DFT results

r2SCAN+SOC run on MoNi12Sb3 [P4/mmm] finished: orbital moments (spins along a, Mo) = -0.008 μB
r2SCAN+SOC run on Fr2RbCrF6 [Fm-3m] finished: orbital moments (spins along a, Cr) = -0.026 μB
r2SCAN+SOC run on Fe4NiPd15 [P4/mmm] finished: orbital moments (spins along c, Ni) = 0.074 μB, orbital moments (spins along a, Ni) = 0.088 μB
r2SCAN+SOC run on V2MnIr3 [Cmmm] finished: orbital moments (spins along b, Mn) = 0.056 μB, orbital moments (spins along c, V) = 0.024 μB, orbital moments (spins along c, Mn) = 0.040 μB
r2SCAN+SOC run on Ni5Pd2Pt2 [C2/m] finished: orbital moments (spins along b, Pt) = 0.099 μB
r2SCAN+SOC run on NaMnVCl6 [P-31c] finished: orbital moments (spins along c, V) = -0.020 μB, orbital moments (spins along [1 −1 0], V) = -0.037 μB
r2SCAN+SOC run on VCo6Ga [P4/mmm] finished: orbital moments (spins along c, V) = -0.019 μB, orbital moments (spins along a, V) = -0.016 μB
r2SCAN+SOC run on MnAu2Zn5 [I4/mmm] finished: orbital moments (spins along c, Au) = 0.006 μB
r2SCAN+SOC run on AcCrO3 [Pm-3m] finished: orbital moments (spins along a, Cr) = -0.021 μB
r2SCAN+SOC run on Hf2Co21B6 [Fm-3m] finished: orbital moments (spins along a, Hf) = -0.015 μB
r2SCAN+SOC run on ZrNi4Sn [F-43m] finished: orbital moments (spins along a, Ni) = 0.010 μB
r2SCAN+SOC run on Cr3AlC [Pm-3m] finished: orbital moments (spins along a, Cr) = -0.004 μB
r2SCAN+SOC run on TiFePtGa [F-43m] finished: orbital moments (spins along c, Pt) = 0.025 μB
r2SCAN+SOC run on Zr6NiZn5 [Immm] finished: orbital moments (spins along c, Ni) = 0.061 μB, orbital moments (spins along b, Ni) = 0.061 μB
r2SCAN+SOC run on Na6VH8 [Fm-3m] finished: orbital moments (spins along c, V) = -0.020 μB, orbital moments (spins along a, V) = -0.020 μB
r2SCAN+SOC run on V3Cr2Pd [P4/mmm] finished: orbital moments (spins along c, Pd) = -0.003 μB